Simulation summary

| crystal | space group | case | functional | remark | result | experiment |
|---|---|---|---|---|---|---|
| Au2Zr3Hf | P4mm | - | DFT-r2SCAN | - | plasma energy ħω_p 3.56 eV; root mean square (RMS) electron velocity on the Fermi surface 5.03 ×10⁵ m/s; ρ0λ product 21.1 ×10⁻¹⁶ Ω m²; plasma frequency along the direction where it is lowest 3.21 eV; Drude plasma energy (maximum over directions) 3.72 eV; resistivity × MFP along the best axis 19.4 ×10⁻¹⁶ Ω m² | - |
| Pt4YGe12 | Im-3 | - | DFT-r2SCAN | - | interband contribution to ε2 at 0.5 eV 107; interband contribution to ε2 at 0.75 eV 73; interband contribution to ε2 at 1 eV 52; interband contribution to ε2 at 1.25 eV 27; interband contribution to ε2 at 1.5 eV 15; interband contribution to ε2 at 2 eV 15 | - |
| Be4BN2 | P-3m1 | - | DFT-r2SCAN | - | V/N 6.9 Å^3/atom | - |
| Ga4NiCoY2 | Amm2 | - | DFT-r2SCAN | - | elastic shear modulus 48.6 GPa; tensile modulus 125 GPa; ν 0.29; D_calc 6.94 g/cm3; bulk modulus (K) 94.5 GPa; elastic anisotropy index Aᵁ 0.98 | - |
| Mn4Nb3Hf | P4/mmm | - | DFT-r2SCAN | - | V/N 14.5 Å^3/atom | - |
| Rh6LaSb4 | P-6m2 | - | DFT-r2SCAN | - | E_f -0.66 eV atom⁻¹ | - |
| VCoBiO5 | P-1 | - | r2SCAN+U | - | elastic shear modulus 32.9 GPa; tensile modulus 83.6 GPa; ν 0.27; D_calc 6.07 g/cm3; bulk modulus (K) 58.4 GPa; elastic anisotropy index Aᵁ 1.9 | - |
| glassy Ge0.31Sb0.27Te0.25S0.17 | - | - | r2SCAN with HSE06's shift | a learned potential made the glass; this method failed a lab check: Tauc gap, between like materials | calculated Tauc gap 0.401 eV | - |
| Ni(111)/cubic perovskite-structured KMgF3(110) interface | - | - | r2SCAN+rVV10 | - | equilibrium interface separation deq 2.00 Å | - |
| NiYGe3 | Cmmm | - | DFT-r2SCAN | - | bare intraband plasma frequency ħω_p 4.15 eV; minimum Drude plasma frequency over polarization directions 2.50 eV; first (lowest) plasmon energy 16.58 eV; solar absorptance of an opaque sample 44 %; luminous transmittance of a 10 nm thick film 22 %; hyperbolic window width 0.00 eV | - |
| ZrHf2Mg3N6 | C2/m | - | DFT-HSE06 | - | optical dielectric constant 6.83; refr. index 2.61; optical birefringence 0.340; reflectance R (hν < Eg) 0.199; electronic polarisability 21.4 Å³ per formula unit | - |
| TlO2H | Pmn2_1 | - | DFT-r2SCAN | - | n-type DOS effective mass 0.21 m_0; effective density of states in the conduction band at 300 K 2.3e+18 per cm³; energy separation to the next conduction band 4.47 eV; effective mass of holes 2.4 m_0; valence-band density-of-states effective mass 5.2 m_0; valence band effective density of states Nv at 300 K 3e+20 per cm³ | - |
| MnCoS4 | P2_1/c | - | DFT-r2SCAN | - | spin polarization P at the Fermi energy 100 % | - |
| ZrAgZnIn | Pmmm | - | DFT-r2SCAN | - | E_f -0.21 eV atom⁻¹ | - |
| InO | I4/mmm | free carriers (electrons) | r2SCAN + SOC | - | Seebeck coefficient α for a doping density of 1e+18/cm³ at 600 K -363 μV/K; Seebeck coefficient α for a doping density of 1e+19/cm³ at 600 K -178 μV/K; Seebeck coefficient α for a doping density of 1e+20/cm³ at 600 K -55 μV/K | - |
| Al4GaN5 | Imm2 | under uniaxial strain of +0.5% in the [100] direction | DFT-PBEsol | - | lowest q = 0 optical phonon frequency ν_opt (minus sign if imaginary) 155.8 cm^-1; lattice thermal conductivity (κxx + κyy + κzz)/3 at 300 K 102.1 W m-1 K-1; directionally averaged lattice thermal conductivity at 300 K without isotope scattering 105.3 W m-1 K-1 | - |
| Ca2BN2H | Pnma | at 600 K | DFT-r2SCAN | - | frequency below which phonons contribute 50% of κL 81 cm^-1; frequency below which phonons contribute 90% of κL 212 cm^-1 | - |
| FeHf6Si2 | P-62m | - | r2SCAN + SOC | - | mL(Fe) with spins along the a direction 0.032 μ_B | - |
| Mn4ZnAl | Cmmm | - | DFT-r2SCAN | - | lowest q = 0 optical phonon frequency ν_opt (minus sign if imaginary) 191.3 cm^-1 | - |
| In3Zn2Sc3 | P-62m | - | DFT-r2SCAN | - | average QTAIM atomic volume of Sc 12.6 Å^3; average QTAIM atomic volume of Zn 21.7 Å^3; average QTAIM atomic volume of In 27.7 Å^3 | - |
| SrCo2Al5 | Immm | - | DFT-r2SCAN | - | electronic DOS at the Fermi energy 0.58 per eV per atom | - |
| rhombohedral KIO3 | R3m | - | DFT-r2SCAN | - | E above hull 8 meV/atom; E_coh 3.11 eV atom⁻¹; D_calc 3.98 g/cm3; E_form (SOC) -0.974 eV atom⁻¹ | KIO3 (P1): density = 3.89 g/cm³ (298 K), formation enthalpy = -121.69 kcal/mol (298 K) |
| FeRuIrGe | F-43m | - | DFT-r2SCAN | - | colour parameter L* 78; CIELAB red-green coordinate a* 2; b* value -2; metric chroma C*ab 2 | - |
| Sc2S3 | Fddd | - | r2SCAN+D3(BJ) | - | V/N 20.9 Å^3/atom | - |